DFT results

Sn₃Zr₅ (P6₃/mcm), neutral V(Sn) center, Sn-rich by DFT-r2SCAN → formation energy before relaxation 4.26 eV
BaNi₂Si₂ (Cmcm), neutral V(Ni) center, Ni-rich by DFT-r2SCAN → formation energy before relaxation 1.91 eV, ΔM_tot 0.0 μB
ScGaO3 (C2/c), neutral O vacancy, site 8f at 0.14 0.42 0.61, O-rich by DFT-r2SCAN → formation energy before relaxation 5.44 eV, ΔM_tot 0.0 μB
Ca₃Ga₃Rh₂ (Pnma), neutral V(Ca) center, site 4c at 0.2 0.25 0.12, Ca-rich by DFT-r2SCAN → formation energy before relaxation 2.58 eV, ΔM_tot 0.0 μB
Au₂InTb₂ (P4/mbm), neutral V(In) center, In-rich by DFT-r2SCAN (remark: ends as Au on In's site beside a vacancy of Au) → formation energy before relaxation 2.27 eV
ordered CoGa₀.₇₅Al₀.₂₅ (P4/mmm), neutral V(Ga) center, site 1c at 0.5 0.5 0, Ga-rich by DFT-r2SCAN (remark: ends as Co on Ga's site beside a vacancy of Co) → formation energy before relaxation 2.54 eV, ΔM_tot 2.7 μB
Al₇C₃N₃ (P6₃mc), neutral V(N) center, site 2b at 1/3 2/3 0.98, N-rich by DFT-r2SCAN → formation energy before relaxation 5.03 eV
Fe₅Si (P3̄m1), neutral V(Si) center, Si-rich by DFT-r2SCAN → formation energy before relaxation 3.22 eV
Co₂Si₂Zr (I4/mmm), neutral V(Co) center, Co-rich by DFT-r2SCAN → formation energy before relaxation 1.94 eV, ΔM_tot 0.0 μB
Ba₂Hf₇O₁₆ (R3̄), neutral V(O) center, site 6c at 0 0 0.43, O-rich by DFT-r2SCAN → formation energy before relaxation 6.78 eV, ΔM_tot 0.0 μB
Al₃Zr₂ (Fdd2), neutral V(Al) center, site 16b at 0.07 0.12 0.51, Al-rich by DFT-r2SCAN → formation energy before relaxation 2.73 eV, ΔM_tot 0.0 μB
AgP₂S₆Sc (P3̄1c), neutral V(Ag) center, Ag-rich by r2SCAN+rVV10 → formation energy before relaxation 1.33 eV, ΔM_tot 0.9 μB
Ni₃Sb (Pmmn), neutral V(Sb) center, Sb-rich by DFT-r2SCAN (remark: ends as Ni on Sb's site beside a vacancy of Ni) → formation energy before relaxation 2.99 eV
Fe4GaAl3 (Pmmm), neutral Ga vacancy, Ga-rich by DFT-r2SCAN → formation energy before relaxation 2.09 eV
A-lanthanum oxide, neutral V(O) center, site 1a at 0 0 0, O-rich by DFT-r2SCAN → formation energy before relaxation 6.77 eV, ΔM_tot 0.0 μB
CuNiZr (Cmcm), neutral V(Zr) center, Zr-rich by DFT-r2SCAN → formation energy before relaxation 3.90 eV
Pd₃S₄Y (Pm3̄n), neutral V(S) center, S-rich by DFT-r2SCAN → formation energy before relaxation 2.86 eV, ΔM_tot 0.0 μB
AgF₁₂Ta₂ (P1̄), neutral V(Ta) center, Ta-rich by r2SCAN+rVV10 → formation energy before relaxation 24.72 eV
BaC2O4·2H2O (P21/c), neutral C vacancy, site 4e at 0.21 0.7 0.42, C-rich by r2SCAN+rVV10 → formation energy before relaxation 8.89 eV, ΔM_tot 0.0 μB
As₃PSi₂Zn₂ (C2), neutral V(P) center, P-rich by DFT-r2SCAN → formation energy before relaxation 3.84 eV
Ca₆IrSr (C2/c), neutral V(Ir) center, Ir-rich by DFT-r2SCAN → formation energy before relaxation 1.43 eV
Mg5MnRh6 (Cmmm), neutral Mn vacancy, Mn-rich by DFT-r2SCAN (remark: ends as Rh on Mn's site beside a vacancy of Rh) → formation energy before relaxation 3.76 eV, ΔM_tot 2.5 μB
AlO₄Ru (P2₁/c), neutral V(O) center, site 4e at 0.15 0.2 0.35, O-rich by DFT-r2SCAN → formation energy before relaxation 4.34 eV, ΔM_tot 1.9 μB
Mn₂Si₂Yb (I4/mmm), neutral V(Si) center, Si-rich by DFT-r2SCAN → formation energy before relaxation 2.32 eV, ΔM_tot 0.0 μB
InNi₂Zr₂ (P4/mbm), neutral V(Ni) center, Ni-rich by DFT-r2SCAN → formation energy before relaxation 1.40 eV, ΔM_tot 0.0 μB
ordered Mg₀.₂Hg₀.₈S (I4̄m2), neutral V(S) center, site 2c at 0 0.5 0.25, S-rich by r2SCAN+rVV10 → formation energy before relaxation 2.08 eV, ΔM_tot 0.0 μB
Ge8Se7S (P-1), neutral S vacancy, S-rich by r2SCAN+rVV10 → formation energy before relaxation 2.85 eV, ΔM_tot 0.0 μB
AsS₅Sc₆ (C2/m), neutral V(Sc) center, site 8j at 0.25 0.33 0.75, Sc-rich by DFT-r2SCAN → formation energy before relaxation 1.35 eV, ΔM_tot 0.0 μB
FeNb₂Ni₃ (P6₃/mmc), neutral V(Nb) center, Nb-rich by DFT-r2SCAN → formation energy before relaxation 2.62 eV, ΔM_tot -1.1 μB
Cu2HgSnS4 (I-42m), neutral Hg vacancy, Hg-rich by DFT-r2SCAN → formation energy before relaxation 1.31 eV, ΔM_tot 0.0 μB
Ag3VO4 (C2/c), neutral V vacancy, V-rich by DFT-r2SCAN → formation energy before relaxation 14.71 eV, ΔM_tot 1 μB
Ag₂BeSe₄Sn (I4̄), neutral V(Ag) center, site 2a at 0 0 0, Ag-rich by r2SCAN+rVV10 → formation energy before relaxation 1.04 eV